Simulation summary

r²SCAN+U gives Ti2O3 (C2/c) (remark: the magnetic order is undecided) a maximum on-site magnetic moment of 0.64 μB and a magnetisation μ0M of 0.00 T.
r²SCAN+U gives FeVO3 (P-1) a maximum on-site magnetic moment of 3.70 μB, a magnetisation μ0M of 0.00 T and an energy of the lowest non-ferromagnetic order relative to the ferromagnetic state of -152 meV per magnetic atom. In the lab, FeVO3 (phase not stated) shows a saturation moment per atom of 0.03 μB (4.2 K, at 11 kG, weak net moment, vibrating coil magnetometer).
r2SCAN meta-GGA predicts that Ti3Mn2FeN (F-43m) (remark: the magnetic order is undecided) has a maximum on-site magnetic moment of 2.66 μB, a magnetisation μ0M of 0.00 T, an abs(P(EF)) of 0.00 % and an energy of the lowest non-ferromagnetic order relative to the ferromagnetic state of -11 meV per magnetic atom.
r2SCAN meta-GGA predicts that YSc2Ge (P21/c) (remark: the magnetic order is undecided) has a maximum on-site magnetic moment of 0.27 μB, a magnetisation μ0M of 0.14 T, an abs(P(EF)) of 41 % and an energy of the lowest non-ferromagnetic order relative to the ferromagnetic state of 0.0 meV per magnetic atom.
r²SCAN+rVV10 predicts that MnSe (P63mc) has a maximum on-site magnetic moment of 4.24 μB, a magnetisation μ0M of 0.00 T and an energy of the lowest non-ferromagnetic order relative to the ferromagnetic state of -132.9 meV per magnetic atom.
r²SCAN+U+rVV10 predicts that Magnéli phase V4O7 has a maximum on-site magnetic moment of 1.42 μB, a magnetisation μ0M of 0.63 T and an energy of the lowest non-ferromagnetic order relative to the ferromagnetic state of 8 meV per magnetic atom.